Computed values

crystal, space group, case, theory, remark, result
Li2Al2Se3Te, "C2, #5", -, DFT-PBEsol, -, B0 36 GPa
WMo4S4Se6, "Cm, #8", "two-dimensional (2D) nanosheet, 2 monolayers", HSE12, doubtful, E_vac − E_VBM 6.00 eV
Ca3Ag5, "P-62m, #189", -, DFT-r2SCAN, -, calculated E_gap 0.00 eV
C3H12Ga2N2Se7, "P21, #4", -, r2SCAN+rVV10, -, dNN(N–H) 1.03 Å; dNN(H–C) 1.09 Å; dNN(H–Se) 2.31 Å; nearest-neighbour Se–Se distance 2.35 Å; dNN(Ga–Se) 2.38 Å
Pd2Ni4ZnCd5, "I4/mmm, #139", pressure: 1.5 GPa, DFT-r2SCAN, -, lowest optical-branch frequency at the BZ center (negative for an imaginary mode) 74.77 cm-1
Ir6ZnGa5, "Immm, #71", -, DFT-r2SCAN, -, atomic volume 13.7 Å3/atom
BaCuTiS3, "Cmcm, #63", -, DFT-r2SCAN, -, frequency of the highest phonon mode 328 cm-1; highest LO phonon frequency at Γ 324 cm-1; DOS-weighted average phonon frequency ωav 187 cm-1; θD (from mean phonon frequency) 358 K; maximum phonon gap 0 cm-1; phonon zero-point energy EZP 34.7 meV per atom
TiNbSnC, "P63mc, #186", -, DFT-r2SCAN, -, stiffness coefficient c11 247 GPa; stiffness coefficient c12 117 GPa; stiffness coefficient c13 108 GPa; stiffness coefficient c33 283 GPa; stiffness coefficient c44 104 GPa
DyCu2Si2, "I4/mmm, #139", -, DFT-r2SCAN, -, electric field gradient (EFG) Vzz at copper nuclei -1.36 ×10²¹ V/m²; EFG asymmetry (Cu) 0.00; abs(CQ) for Cu 7.22 MHz; highest NQR transition frequency for Cu 3.61 MHz; electric field gradient (EFG) Vzz at silicon nuclei 1.14 ×10²¹ V/m²; EFG asymmetry (Si) 0.00
KRhTe2, "P-3m1, #164", "(10-10) facet, slab thickness = 17.7 Å", r2SCAN+D3(BJ), -, surface electron affinity 3.75 eV
Ti6Ga5Al, C2/m, -, DFT-r2SCAN, -, Re εr at 633 nm wavelength 2.5; imaginary relative permittivity (2nk) at 633 nm 17
Sr2BiScO6, P21/c, -, DFT-r2SCAN, -, Sr-projected ⟨ωph⟩ 130 cm-1; Bi-projected ⟨ωph⟩ 169 cm-1; Sc-projected ⟨ωph⟩ 283 cm-1; O-projected ⟨ωph⟩ 374 cm-1
RhSn, "P213, #198", -, DFT-r2SCAN, -, mean Bader basin volume V_Bader of Rh 17.7 Å3; mean Bader basin volume V_Bader of Sn 16.5 Å3
Ba2ZnMoO6, "Fm-3m, #225", -, r2SCAN shifted to the HSE06 gap, -, photon energy hν at the 10 per micron onset of direct absorption 3.96 eV; α_dir(589 nm) 0.00 per μm; ideal solar cell efficiency for a 0.5 μm thick absorber with direct absorption only 0.3 %
BaCu2Te2, Pnma, at 300 K, r2SCAN+rVV10, -, a-axis κph within one 100 nm crystallite 0.34 W/(m·K); lattice thermal conductivity along the b axis within a single 100 nm grain 0.61 W/(m·K); lattice thermal conductivity along the c axis within a single 100 nm grain 0.46 W/(m·K)
ZnSnF4, "P1, #1", -, DFT-HSE06, -, calculated minimum direct band gap 4.55 eV; calculated E_gap with SO coupling 4.48 eV; calculated smallest same-k valence-to-conduction gap with SOC 4.53 eV
La2Pd3CuAs4, P-4m2, -, DFT-r2SCAN, -, interband part of Im ε(ω) at a photon energy of 3 eV 13; interband part of Im ε(ω) at a photon energy of 5 eV 7.9
ZnInGaO4, "Cmcm, #63", CB electrons, HSE06 with spin–orbit coupling, -, thermopower S with 1e+18 carriers/cm³ at 600 K -402 μV K⁻¹; thermopower S with 1e+19 carriers/cm³ at 600 K -212 μV K⁻¹; thermopower S with 1e+20 carriers/cm³ at 600 K -69 μV K⁻¹
Cu2InAlS4, "I-42m, #121", Cr_Cu, r2SCAN with HSE06 band edges, -, "zero-phonon transition energy for hole capture by the q = 0 defect 1.06 eV; relaxation energy E_rel (hole capture, initial charge 0) 0.15 eV; PL peak position for radiative hole capture by the 0 charge state 0.92 eV; PL FWHM (300 K, hole capture, initial charge 0) 0.20 eV"
KAuCd3, "I4mm, #107", -, DFT-r2SCAN, -, atomic volume 26.8 Å3/atom
KYb(CO3)2, "C2/c, #15", -, DFT-r2SCAN, -, electron band mass 24.00 m_0
CdCON2H4Cl2, "P-1, #2", V_O, r2SCAN+rVV10 with HSE06 band edges, further charges may be stable, (2+/0) thermodynamic transition level above the valence band edge 1.43 eV; (2+/0) thermodynamic transition level below the conduction band edge 3.82 eV
Ca2Mn2Si4O11(OH)4·2H2O, "C2, #5", -, r2SCAN+U, -, electron band mass 13.00 m_0
cubic Sc2O3, -, "V_Sc, 8a (0, 0, 0)", r2SCAN with HSE06 band edges, -, ZPL (e⁻ capture at q = -2) 3.99 eV; reorganization energy for electron capture by the q = -2 defect 1.13 eV; mean phonon energy ħω for electron capture at q = -2 61 meV; lower bound on the Huang–Rhys factor S for electron capture in charge state -2 18.5; configuration-coordinate crossing-point barrier for electron capture by the -2 charge state 1.81 eV; emission peak energy for radiative electron capture in charge state -2 2.86 eV